Simulation summary

According to a study of an altermagnet's splitting in HSE06 (with r2SCAN+U's k-mesh correction), monoclinic SnMo2F8 [Cm, #8] has a mean altermagnetic splitting in HSE06 of 0.010 eV.

At the a study of an altermagnet's splitting in HSE06 (with r2SCAN's k-mesh correction) level, CsFeOSe [Ima2] shows a mean altermagnetic splitting in HSE06 of 0.054 eV.

At the a study of an altermagnet's splitting in HSE06 (with r2SCAN's k-mesh correction) level, Li2MnO2 [I212121] (remark: from a coarse k-mesh) shows a mean altermagnetic splitting in HSE06 of 0.085 eV.

At the a test of r2SCAN's magnetic order (no splitting calculated) level, tetragonal Li3RuO4 [P4122, #91] shows a mean altermagnetic splitting in HSE06 of 0.000 eV.

At the a study of an altermagnet's splitting in HSE06 (with r2SCAN+rVV10's k-mesh correction) level, monoclinic NiCoO(PO4) [C2/c, #15] (remark: from a coarse k-mesh) shows a mean altermagnetic splitting in HSE06 of 0.072 eV.

At the a study of an altermagnet's splitting in HSE06 (with r2SCAN's k-mesh correction) level, LiPbCu2F7 [Cc] (remark: from a coarse k-mesh) shows a mean altermagnetic splitting in HSE06 of 0.038 eV.

According to HSE, Li3AgMn2S4 [I-4] (remark: from a coarse k-mesh) has a mean altermagnetic splitting in HSE06 of 0.072 eV.

At the a study of an altermagnet's splitting in HSE06 (with r2SCAN+U's k-mesh correction) level, Fe3V2WO12 [Cc] (remark: from a coarse k-mesh) shows a mean altermagnetic splitting in HSE06 of 0.061 eV.